L12 CrPd₃ [Pm-3m, cubic], (001) plane strained biaxially by +1.6%, remaining dimensions unchanged by PBEsol → magnetic moment 0.0 μB per atom
Na₅UO₅ [C2/m, monoclinic] by r²SCAN → magnetic moment 0.0 μB per atom
HfTi₂Al [Cmcm, orthorhombic] by r²SCAN (remark: the magnetic order is undecided) → magnetic moment 0.0 μB per atom
FeRh₅Al₆ [Immm, orthorhombic] by r²SCAN → magnetic moment 0.0 μB per atom
SrTiO2(TeO3) [P21/c] by r²SCAN → magnetic moment 0.0 μB per atom
MgV2S4 [Fd-3m], spins up-up-down-down by LDA → magnetic moment 0.0 μB per atom
MoBr3 [Pmmn] by BLYP (remark: it relaxed far from the starting structure; in its own antiferromagnetic order) → magnetic moment 0.0 μB per atom
FeCo₁₅Ni₄ [P4/mmm, tetragonal], external pressure of 7.5 GPa by PBEsol → magnetic moment 1.4 μB per atom
LaYAlSi [Amm2] by r²SCAN → magnetic moment 0.1 μB per atom
Li₂SrOs₂O₇ [I4/mmm, tetragonal] by r²SCAN → magnetic moment 0.0 μB per atom
C₂₄H₂₄MnN₆O₁₀ [P-1, triclinic] by r2SCAN+rVV10 → magnetic moment 0.1 μB per atom
ReTeS [F-43m, cubic] by r2SCAN+rVV10 → magnetic moment 0.0 μB per atom
CrPd₂Zn₆ [C2/m, monoclinic] by r²SCAN → magnetic moment 0.5 μB per atom
lanthanum oxide fluoride (LaOF) [P4/nmm, tetragonal] by r2SCAN+rVV10 → magnetic moment 0.0 μB per atom
Eu2VO4 [C2/m] by r2SCAN+U → magnetic moment 2.1 μB per atom
SrFeF₆ [R-3m, rhombohedral] by r2SCAN+U → magnetic moment 0.5 μB per atom
Ca₃Al₃N₅ [P-1, triclinic] by r2SCAN+rVV10 → magnetic moment 0.0 μB per atom
Li₃La₂PuSe₆ [C2/m, monoclinic] by r2SCAN+rVV10 → magnetic moment 0.4 μB per atom
CaGdGa3O7 [Cmm2] by r²SCAN → magnetic moment 0.0 μB per atom
CrCo₂Ni [R-3m, rhombohedral] by r²SCAN → magnetic moment 0.0 μB per atom
strontium metaborate (SrB₂O₄) [Pccn, orthorhombic] by r2SCAN0 → magnetic moment 0.0 μB per atom
La₂MgIn₂ [C2/m, monoclinic] by r²SCAN → magnetic moment 0.1 μB per atom
Ru₄C [R-3m, rhombohedral] by r²SCAN → magnetic moment 0.0 μB per atom
Nb3N2 [Pbcn] by r2SCAN+rVV10 → magnetic moment 0.0 μB per atom
MgTi₂N₃ [Fddd, orthorhombic] by r²SCAN → magnetic moment 0.0 μB per atom
Pu₂Ir [P-62m, hexagonal] by rVV10 → magnetic moment 3.7 μB per atom
niobium(IV) sulfide (NbS₂) [I4/m, tetragonal] by PBEsol → magnetic moment 0.0 μB per atom
SrBiSb [Cmcm, orthorhombic] by r2SCAN+rVV10 → magnetic moment 0.0 μB per atom
BiPtAlSe4 [Cmc21] by r2SCAN+rVV10 → magnetic moment 0.0 μB per atom
Fe₂CrCSn [P4/mmm, tetragonal], -1.5% [001] uniaxial strain by r²SCAN → magnetic moment 1.3 μB per atom
UPd₅Al₂ [I4/mmm, tetragonal] by PBEsol+SOC → magnetic moment 0.2 μB per atom
Co₂RhSe₄ [P-1, triclinic] by r²SCAN → magnetic moment 0.0 μB per atom